compound & system & method & remark & result \\
\hline
a-Zr₀.₃₃₃₃O₀.₆₆₆₇ & Pt on the Zr site, site-to-site average & DFT-HSE06 & this method failed its lab check; a learned potential made the glass & U_eff (q = 0) 1.72 eV; U_eff (q = -1) -0.17 eV; U_eff (q = -2) 1.95 eV; U_eff (q = -3) -0.85 eV \\
a-Zr₀.₁₈₁₈Al₀.₁₈₁₈O₀.₆₃₆₄ & As on the Al site, site-to-site average & DFT-HSE06 & this method failed its lab check; a learned potential made the glass & U_eff (q = +1) -1.33 eV; U_eff (q = 0) 2.85 eV \\
a-La₀.₄O₀.₆ & La-site vacancy, site-to-site average & DFT-HSE06 & this method failed its lab check; a learned potential made the glass & U_eff (q = -2) -1.30 eV \\
a-In₀.₄O₀.₆ & Ni interstitial, site-to-site average & DFT-HSE06 & this method failed its lab check; a learned potential made the glass; only 2 of 6 sites gave a value & U_eff (q = +2) 1.62 eV \\
a-Si–N (42.9 at.% Si and 57.1 at.% N) & As on the N site, site-to-site average & DFT-HSE06 & this method failed its lab check in oxides; a learned potential made the glass; only 2 of 6 sites gave a value & U_eff (q = 0) 2.83 eV \\
a-Al₀.₅N₀.₅ & Au on the Al site, site-to-site average & DFT-HSE06 & this method failed its lab check in oxides; a learned potential made the glass; only 3 of 6 sites gave a value & U_eff (q = 0) 0.92 eV \\
a-Y₀.₄O₀.₆ & Bi on the Y site, site-to-site average & DFT-HSE06 & this method failed its lab check; a learned potential made the glass & U_eff (q = +1) -0.43 eV; U_eff (q = 0) 2.75 eV \\
a-La₀.₁₈₁₈Si₀.₁₈₁₈O₀.₆₃₆₄ & O interstitial, site-to-site average & DFT-HSE06 & this method failed its lab check; a learned potential made the glass & U_eff (q = 0) 1.45 eV; U_eff (q = -1) -0.96 eV \\
a-Ta₀.₂₈₅₇O₀.₇₁₄₃ & Au on the Ta site, site-to-site average & DFT-HSE06 & this method failed its lab check; a learned potential made the glass & U_eff (q = -3) -0.51 eV \\
amorphous Sc2O3 & Ge on Sc's site, mean over sites & DFT-HSE06 & this method failed its lab check; a learned potential made the glass & U_eff (q = 0) -1.37 eV \\
a-Al₀.₂₅Hf₀.₁₂₅O₀.₆₂₅ & electrons trapped by the film itself, site-to-site average & DFT-HSE06 & this method failed its lab check; a learned potential made the glass & U_eff (q = -1) 0.01 eV \\